Compound & Space group & Method & Remark & Result \\
\hline
lithium lanthanum neptunium sulfide LiLa2NpS6 & P2_1/c & r²SCAN & - & energy above the ground-state hull 85 meV atom⁻¹; cohesive energy (E_coh) 5.16 eV/atom; ρ_calc 5.03 g/cm³; formation enthalpy with spin-orbit coupling -2.022 eV/atom \\
LaO4N & Pmmn & r²SCAN & - & energy above the ground-state hull 40 meV atom⁻¹; cohesive energy (E_coh) 5.14 eV/atom; ρ_calc 4.65 g/cm³ \\
MoAs2O7 & P2_1/c & r2SCAN+U+rVV10 & - & energy above the ground-state hull 30 meV atom⁻¹; ρ_calc 4.27 g/cm³ \\
strontium calcium silicide SrCaSi & P4/nmm & r²SCAN & - & energy above the ground-state hull 52 meV atom⁻¹; cohesive energy (E_coh) 3.34 eV/atom; ρ_calc 2.75 g/cm³ \\
C8H8Br4 & P2_1/c & r2SCAN+rVV10 & - & energy above the ground-state hull 183 meV atom⁻¹; cohesive energy (E_coh) 4.30 eV/atom; ρ_calc 2.73 g/cm³ \\
lanthanum terbium sulfide LaTbS3 & Pnma & r²SCAN & 4f levels left out & energy above the ground-state hull 1 meV atom⁻¹; ρ_calc 5.55 g/cm³ \\
C14H16CoN6O4S2 & P-1 & r2SCAN+rVV10 & - & energy above the ground-state hull 189 meV atom⁻¹; cohesive energy (E_coh) 4.84 eV/atom; ρ_calc 1.71 g/cm³ \\
radium vanadium fluoride RaVF6 & C2/m & r2SCAN+U & - & energy above the ground-state hull 0.0 meV atom⁻¹; ρ_calc 5.45 g/cm³; formation enthalpy with spin-orbit coupling -3.542 eV/atom \\
Cs2(C6HO4Cl2)2(C6H2O4Cl2)·6H2O & P-1 & r2SCAN+rVV10 & - & energy above the ground-state hull 219 meV atom⁻¹; cohesive energy (E_coh) 4.73 eV/atom; ρ_calc 2.37 g/cm³ \\
thallium neptunium titanium chloride TlNpTiCl6 & P-31c & r2SCAN+U & - & energy above the ground-state hull 50 meV atom⁻¹; ρ_calc 4.03 g/cm³ \\
scandium palladium bismuth antimonide Sc2Pd2BiSb & Pm & r²SCAN & - & energy above the ground-state hull 1 meV atom⁻¹; cohesive energy (E_coh) 4.54 eV/atom; ρ_calc 8.01 g/cm³; formation enthalpy with spin-orbit coupling -1.000 eV/atom \\
PbScPuO6 & P-31c & r2SCAN+U & - & energy above the ground-state hull 150 meV atom⁻¹; ρ_calc 7.16 g/cm³ \\
Rb2KNaBr4 & P2/m & r2SCAN+rVV10 & - & energy above the ground-state hull 26 meV atom⁻¹; cohesive energy (E_coh) 3.12 eV/atom; ρ_calc 3.27 g/cm³ \\
PbBeCrF6 & P1 & r2SCAN+U & - & energy above the ground-state hull 64 meV atom⁻¹; ρ_calc 5.09 g/cm³; formation enthalpy with spin-orbit coupling -2.861 eV/atom \\
strontium zirconium titanium oxide Sr2ZrTiO6 & P4mm & r²SCAN & - & energy above the ground-state hull 47 meV atom⁻¹; cohesive energy (E_coh) 6.58 eV/atom; ρ_calc 5.16 g/cm³ \\
Na10O3Br4 & I4/mmm & r²SCAN & - & energy above the ground-state hull 1 meV atom⁻¹; cohesive energy (E_coh) 3.03 eV/atom; ρ_calc 2.95 g/cm³ \\